InCrBF6 (P1), Cu substituting for Cr, 1 in 4; RS-DDH; calculated highest occupied to lowest unoccupied eigenvalue gap: 2.639 eV; total spin magnetic moment of the cell: 13 μB; maximum spin magnetic moment on a single atom: 3.709 μB
HfBeSr2S5 (Cmc2_1, orthorhombic); r2SCAN; energy above the convex hull: 41 meV per atom; E_coh per atom: 5.11 eV/atom; mass per unit volume: 4.37 g cm⁻³; formation energy with SOC: -1.942 eV/atom